{"formula": "Fr4HfSe4", "sg": "I-42m, tetragonal", "xc": "r2SCAN+rVV10", "electric field gradient (EFG) Vzz at selenium nuclei [×10²¹ V/m²]": 0.38, "Se quadrupolar asymmetry parameter ηQ": 0.59}